DFT results

At the r2SCAN level, SnWO5 (No. 107) shows a conventional cell volume of 260.8 Å³ and a number of atoms in the cell of 14.
At the PBEsol level, MgSnN2 (magnesium tin nitride) (No. 8) shows a conventional cell volume (Z = 4) of 223.8 Å³.
At the PET-OMat-S (machine-learned potential) level, Pb2RuTaO6 (P4/mmm) shows a conventional cell volume (10 atoms) of 132.2 Å³.
At the HSE06 level, Ag3SbO4 (No. 218) shows a conventional cell volume of 253.6 Å³, a number of atoms in the cell of 16 and a volume per atom of 15.85 Å³.
According to r2SCAN, HgCd4 (No. 139) has a conventional cell volume (10 atoms) of 225.0 Å³.
According to PET-OMat-S (machine-learned potential), Co3AgCu2 (No. 156) has a conventional cell volume of 74.60 Å³ and a number of formula units Z of 1.
According to r2SCANh, Pb2Nb2O3(SeO3)4 (No. 15) has a conventional cell volume of 1439 Å³, a number of formula units Z of 4 and a volume per atom of 15.64 Å³.
At the optB88-vdW level, Ruddlesden–Popper Ba3Sn2O7 shows a conventional cell volume of 377.4 Å³ and a number of atoms in the cell of 24.
At the vdW-DF3-opt2 level, In2ZrBr6 (No. 164) shows a conventional cell volume of 287.1 Å³ and a number of formula units Z of 1.
At the PET-MAD-S 1.6 (machine-learned potential) level, Sc5Al3N8 (No. 156) shows a conventional cell volume of 193.7 Å³ and a number of formula units Z of 1.
According to r2SCAN+U, V17SiO45 (No. 8) has a conventional cell volume of 1559 Å³ and a number of atoms in the cell of 126.
At the r2SCANh level, Cr6O11 (No. 2) shows a conventional cell volume of 323.3 Å³ and a number of formula units Z of 2.
At the r2SCAN level, Fe3Co3Si2 (No. 160) shows a conventional cell volume (hexagonal axes) of 260.4 Å³, a number of atoms in the cell of 24 and a volume per atom of 10.85 Å³.
At the PET-OMAD-S (machine-learned potential) level, Ge5SSe2Te2 (No. 8) shows a conventional cell volume of 465.3 Å³ and a number of atoms in the cell of 20.
According to HSE06, LiLuO2 (No. 186) has a conventional cell volume of 99.68 Å³ and a number of atoms in the cell of 8.
At the HSE06 level, La4SnGe3 (Cm) shows a conventional cell volume of 451.5 Å³ and a number of formula units Z of 2.
According to SevenNet-0 (machine-learned potential), Zr2GeO6 (P-3m1) has a conventional cell volume of 96.78 Å³, a number of atoms in the cell of 9 and a volume per atom of 10.75 Å³.
At the r2SCAN level, BaMgSiS4 (No. 23) shows a conventional cell volume (14 atoms) of 365.3 Å³.
At the r2SCAN level, K3NaCr2O8 (No. 164) shows a conventional cell volume of 218.8 Å³ and a number of formula units Z of 1.
According to HISS, Zr2N2Te (No. 164) has a conventional cell volume (5 atoms) of 82.25 Å³ and a volume per atom of 16.45 Å³.
According to SevenNet-0 (machine-learned potential), Hf3V2N5 (No. 166) has a conventional cell volume (hexagonal axes, Z = 3) of 318.0 Å³ and a volume per atom of 10.60 Å³.
At the r2SCAN+D4 level, trigonal GST shows a conventional cell volume of 276.5 Å³ and a number of formula units Z of 1.
According to r2SCAN, BaMg2Te3 (No. 71) has a conventional cell volume (12 atoms) of 399.9 Å³ and a volume per atom of 33.32 Å³.
According to PBEsol, TiSiO4 (titanium orthosilicate) (No. 31) has a conventional cell volume (12 atoms) of 109.2 Å³ and a volume per atom of 9.101 Å³.